Simulation summary

We ran r²SCAN on cubic Ge6 Mg4 Pt7 (Im-3m, no. 229) and found that its V_zz at the Mg nucleus is 2.94 ×10²¹ V/m², its quadrupole asymmetry parameter for magnesium is 0.00, its magnitude of C_Q(Mg) is 14.1 MHz, its highest Mg NQR frequency is 4.24 MHz, its V_zz at the Ge nucleus is -2.20 ×10²¹ V/m² and its quadrupole asymmetry parameter for germanium is 0.00.
We ran r²SCAN on rhombohedral P1 Pt6 Y2 (R-3m, no. 166) and found that its elastic tensor component C11 is 295 GPa, its elastic tensor component C12 is 127 GPa, its elastic tensor component C13 is 141 GPa, its elastic tensor component C33 is 273 GPa, its elastic tensor component C44 is 50.6 GPa and its elastic tensor component C14 is 1.4 GPa.
We ran r²SCAN on tetragonal Fe5 Ge2 Mn1 (I4/mmm, no. 139) and found that its maximum local magnetic moment is 2.81 Bohr magnetons, its saturation magnetic polarisation J_s is 1.78 T, its modulus of the electron spin polarization P(E_F) is 27 % and its energy of the lowest non-ferromagnetic order relative to the ferromagnetic state is 71.8 meV per magnetic atom.
When melt-quenched amorphous 94.2ZrO2-5.8La2O3 (mol%) is calculated with r²SCAN with HSE06's shift (remark: a learned potential made the glass), the theoretical band gap energy by the Tauc method is 5.170 eV and the refractive index at 633 nm is 2.154.
We ran r²SCAN on trigonal Cu1 Ga2 Mg1 Pd2 (P-3m1, no. 164) and found that its average Bader volume per Mg atom is 5.3 Å^3, its average Bader volume per Pd atom is 20.1 Å^3, its average Bader volume per Cu atom is 14.0 Å^3 and its average Bader volume per Ga atom is 13.9 Å^3.
When monoclinic Bi1 Na1 Se3 Sr1 (P2_1/m, no. 11) is calculated with r²SCAN+rVV10, the V_zz at the Na nucleus is 0.161 ×10²¹ V/m², the quadrupole asymmetry parameter for sodium is 0.43, the magnitude of C_Q(Na) is 0.404 MHz, the highest Na NQR frequency is 0.208 MHz, the V_zz at the Sr nucleus is -1.12 ×10²¹ V/m² and the quadrupole asymmetry parameter for strontium is 0.08.
We ran r²SCAN on monoclinic Ca2 O7 Ta2 (C2/m, no. 12) (for T = 600 K) and found that its heat-carrier mean free path (median) is 16 nm, its κ-weighted median phonon speed is 2.7 km s⁻¹ and its κ-weighted median phonon relaxation time is 5.9 ps.
When orthorhombic H5 K1 Na2 Zn1 (Immm, no. 71) ((001) in-plane biaxial strain of -0.5%) is calculated with r²SCAN+D3(BJ)-ATM, the lowest ω_opt(Γ) (< 0 if imaginary) is 87.96 cm^-1, the ε_∞ (isotropic average) is 3.831 and the long-wavelength index of refraction (isotropic average) is 1.957.
When PbAl2GeO6 (C2/c) is calculated with r²SCAN + SOC, the spin splitting ΔE_VB is 0.00 meV, the valence-band spin-splitting strength α_v is 0.00 eV Å, the conduction-electron spin splitting is 0.00 meV and the spin-splitting coefficient α for conduction electrons is 0.00 eV Å.
We ran r²SCAN with HSE06 band edges on F on O's site in BiNbO4 (P-1) (site 2i at 0.46 0.17 0.86) (remark: further charges may be stable) and found that its transition level ε(1+/0) measured from the VBM is 3.31 eV.
We ran r²SCAN on monoclinic Li1 O8 W2 Y1 (P2/c, no. 13) and found that its band gap pressure coefficient is -0.9 meV/GPa, its theoretical volumetric deformation potential of the energy gap is 0.08 eV, its theoretical direct-gap volume deformation potential a_V is -0.13 eV and its incompressibility K is 83.2 GPa.
We ran r²SCAN on a (1 0 0)-oriented surface of cubic Mo3 W1 (Fm-3m, no. 225) (a half layer of Mo termination above WMo) and found that its shift of the outer Mo atoms toward the vacuum, relative to the slab midplane is -0.22 angstrom.